First-principles data

With PBE, we obtain for MnTe2 (manganese telluride) (Pa-3, No. 205) (remark: doubtful) a unit-cell volume (12 atoms) of 294.0 Å³.
With BEEF-vdW, we obtain for KBaSb (potassium barium antimonide) (P6_3/mmc, No. 194) a volume of the conventional unit cell of 242.9 Å³, a number of formula units Z of 2 and a volume per atom of 40.48 Å³.
With rev-vdW-DF2, we obtain for CaLiP (calcium lithium phosphide) (P6_3/mmc, No. 194) a volume of the conventional unit cell (Z = 2) of 113.7 Å³.
Calculations on intermetallic TaW4 (I4/m, No. 87) with PBEsol yield a unit cell volume of 160.1 Å³ and a number of formula units Z of 2.
Calculations on Ba2LaTaO6 (barium lanthanum tantalum oxide) (C2/m, No. 12) with PBE yield a volume of the unit cell (Z = 2) of 329.0 Å³.
With LDA, we obtain for In3AlAs2PSb (Amm2, No. 38) a conventional cell volume of 435.7 Å³ and a number of formula units Z of 2.
Calculations on intermetallic Ru2NiCu (R-3m, No. 166) with HISS yield a unit-cell volume (hexagonal axes) of 147.0 Å³, a number of atoms in the cell of 12 and a volume per atom of 12.25 Å³.
With PET-OMAD-S (machine-learned potential), we obtain for BAl2P3 (Immm, No. 71) a conventional cell volume of 165.7 Å³, a number of formula units Z of 2 and a volume per atom of 13.81 Å³.
Calculations on ordered MoSe1.25S0.25Te0.5 (P1, No. 1) with MACE-MPA-0+D3(BJ) (machine-learned potential) yield a cell volume V (12 atoms) of 254.7 Å³ and a volume per atom of 21.23 Å³.
Calculations on ordered Ga0.5Al0.5NO4 (C2, No. 5) with SevenNet-0 (machine-learned potential) yield a volume of the unit cell of 269.7 Å³ and a number of atoms in the cell of 24.
Calculations on Mg2In5Sb7 (magnesium indium antimonide) (Imm2, No. 44) with r²SCAN+rVV10 yield a unit cell volume (28 atoms) of 960.4 Å³ and a volume per atom of 34.30 Å³.
Calculations on InCuO (indium copper oxide) (Cmme, No. 67) with r²SCAN yield a unit cell volume (Z = 4) of 213.4 Å³.